First-principles data

Pt2InAl (Pmmm, #47) | r²SCAN | plasma frequency: 6.54 eV | rms Fermi velocity: 10.0 ×10⁵ m/s | resistivity times mean free path: 12.6 ×10⁻¹⁶ Ω m² | lowest plasma frequency: 5.23 eV | highest plasma frequency: 7.25 eV | resistivity times mean free path along best axis: 10.9 ×10⁻¹⁶ Ω m²